Task: estimate the DFT-r2SCAN result for mercuric oxide in P63mc.
Answer: conventional cell volume (20 atoms) 348.6 Å³

Q: What does DFT-PBEsol give for EuCa intermetallic in P4/mmm (remark: not the ground state)?
A: The volume of the conventional unit cell is 78.68 Å³ and the number of formula units Z is 1.

Q: What does DFT-r2SCAN give for HfPt5Al intermetallic in P4/mmm?
A: The volume of the unit cell (Z = 1) is 112.9 Å³ and the volume per atom is 16.13 Å³.

Q: What does DFT-PBEsol give for CuAu-ordered In0.5Ga0.5Sb in P-4m2?
A: The unit cell volume is 125.4 Å³, the number of atoms in the cell is 4 and the volume per atom is 31.34 Å³.

Q: What does PET-OMat-S (machine-learned potential) give for NiSbTe4 in P2/m?
A: The unit-cell volume (6 atoms) is 164.3 Å³.

Task: estimate the r²SCAN+rVV10 result for Ti2Au5As2 (titanium gold arsenide) in Pc.
Answer: volume of the unit cell 1254 Å³ and number of formula units Z 8

Q: What does SCAN+rVV10 give for LuHfGe4 (lutetium hafnium germanide) in Pm (remark: doubtful: the cell isn't fully relaxed)?
A: The volume of the unit cell is 108.7 Å³ and the number of atoms in the cell is 6.

Task: estimate the DFT-PBE result for Lu3NbO7 in Cmmm.
Answer: unit cell volume (22 atoms) 291.7 Å³ and volume per atom 13.26 Å³

Task: estimate the PET-MAD-S 1.6 (machine-learned potential) result for InVC2 in R3m.
Answer: conventional cell volume (hexagonal axes, Z = 3) 167.0 Å³ and volume per atom 13.91 Å³

Task: estimate the DFT-PBEsol result for La3Bi2Se (lanthanum bismuth selenide) in P-3m1.
Answer: unit cell volume (6 atoms) 194.9 Å³ and volume per atom 32.48 Å³

Task: estimate the DFT-r2SCAN result for fcc calcium in Fm-3m.
Answer: unit cell volume (4 atoms) 172.9 Å³

Q: What does DFT-PBEsol give for IrPd2Al4 intermetallic in Cmmm?
A: The unit cell volume is 211.6 Å³ and the number of formula units Z is 2.